DFT results

C10H12N2O4 (No. 2) | HSE06+BSE | binding energy E_bind of the lowest momentum-direct exciton: 1.921 eV | energy of the first bright exciton: 4.292 eV | refractive index n at 589 nm with electron-hole interaction: 1.816
iridarsenite (IrAs2) (P21/c) | r²SCAN+SOC (remark: The undoped crystal's own electrons and holes change the coefficient by 10 μV/K or more up to 10¹⁸ per cm³ at 900 K, and the second set's often at heavier doping and lower temperature too. Those values hang on the gap, and on giving electrons and holes the same relaxation time. r2SCAN usually makes a gap too narrow. HSE06 gives these bands a gap of 1.28 eV) | conductivity-to-relaxation-time ratio (undoped, most conductive direction, 600 K): 0.0020 ×10¹⁸ per Ω m s | conductivity-to-relaxation-time ratio (undoped, most conductive direction, 900 K): 0.068 ×10¹⁸ per Ω m s | undoped σ/τ along the second-best conducting axis at 600 K: 0.0014 ×10¹⁸ per Ω m s | undoped σ/τ along the second-best conducting axis at 900 K: 0.052 ×10¹⁸ per Ω m s | smallest eigenvalue of the σ/τ tensor at zero doping and 600 K: 0.0012 ×10¹⁸ per Ω m s | smallest eigenvalue of the σ/τ tensor at zero doping and 900 K: 0.046 ×10¹⁸ per Ω m s
Mg2SnN (P63/mmc) | HSE06 | bandgap calculated with spin–orbit coupling (SOC): 0.00 eV
MgCrRu2 (P4/mmm) | r²SCAN | magnitude of e²qQ/h at the Cr site: 2.64 MHz | highest zero-field quadrupole resonance frequency of the Cr nuclei: 1.32 MHz | V_zz at the Ru nucleus: 0.89 ×10²¹ V/m² | quadrupole asymmetry parameter for ruthenium: 0.00 | magnitude of e²qQ/h at the Ru site: 9.85 MHz | highest zero-field quadrupole resonance frequency of the Ru nuclei: 2.96 MHz